DFT results

spinel CdAl2O4 [Fd-3m]
functional: AMSET (on r2SCAN's bands)
photodiode electron mobility μ_n: 243.6 cm²/(V s)
μ_p in the photodiode: 26.5 cm²/(V s)

Ba2CeAg2S5 [C2/m, monoclinic]
functional: AMSET (on HSE06's bands)
photodiode electron mobility μ_n: 0.7 cm²/(V s)
μ_p in the photodiode: 16.0 cm²/(V s)